Compound  Symmetry  Method  Remark  Result
CdFeSn(PO4)3  R3c  r2SCAN+U  -  unit cell volume (hexagonal axes, Z = 6) 1403 Å³
CsPb$_{26}$Se$_{26}$F  Fm-3m, no. 225  HSEsol  -  unit cell volume (216 atoms) 6126 Å³; volume per atom 28.36 Å³
CdZr3O  Cmcm  MACE-MPA-0 (machine-learned potential)  -  unit cell volume 368.5 Å³; number of atoms in the cell 20
NbMoS$_4$  R3m, no. 160  GFN1-xTB (tight binding)  doubtful: it relaxed to a cell whose proportions differ from the given one's by over 8%  unit cell volume (hexagonal axes, 18 atoms) 302.0 Å³
Ta$_4$Mo$_3$  R3m, no. 160  DFT (r2SCAN)  -  unit cell volume (hexagonal axes) 354.9 Å³; number of formula units Z 3
CoZn  P6$_3$/mmc, no. 194  DFT-PBE  -  unit cell volume (4 atoms) 49.04 Å³; volume per atom 12.26 Å³
YPtAs  F-43m, no. 216  DFT (r2SCAN)  -  unit cell volume 260.6 Å³; number of atoms in the cell 12
CuNi$_4$O$_5$  C2/m, no. 12  DFT (r2SCAN)  -  unit cell volume 182.0 Å³; number of atoms in the cell 20; volume per atom 9.100 Å³
TaNbGaB  Cm, no. 8  HISS  -  unit cell volume (Z = 4) 236.7 Å³
SrMg2Au2In2  R-3m  PET-MAD-S 1.6 (machine-learned potential)  -  unit cell volume (hexagonal axes, 21 atoms) 504.1 Å³; volume per atom 24.01 Å³
Co6Cu  R-3m  EAM (force field)  -  unit cell volume (hexagonal axes) 236.3 Å³; number of formula units Z 3
HfGeSi$_2$O$_8$  C2, no. 5  MACE-MPA-0+D3(BJ) (machine-learned potential)  -  unit cell volume 383.6 Å³; number of formula units Z 2
La$_6$PSe$_2$S$_3$  C2/m, no. 12  r2SCAN+rVV10  -  unit cell volume 637.4 Å³; number of formula units Z 2
Mg3ZnIn2P2N8  P1  DFT-PBEsol  -  unit cell volume 188.7 Å³; number of formula units Z 1
Ba$_2$NiReO$_6$  Fm-3m, no. 225  PBE+U  -  unit cell volume (40 atoms) 537.6 Å³; volume per atom 13.44 Å³
LaLuCu$_2$O$_6$  R32, no. 155  DFT-PBEsol  -  unit cell volume (hexagonal axes, Z = 3) 325.9 Å³